crystal	symmetry	theory	interlayer sliding barrier [meV/Å²]	interlayer slip barrier (harder-to-shear interface if there are two) [meV/Å²]
orthorhombic PrTeSe2	Cmcm, #63	r2SCAN+D4	2.76	2.76
rhombohedral BiSb2Te4	R-3m, #166	rev-vdW-DF2	8.93	8.93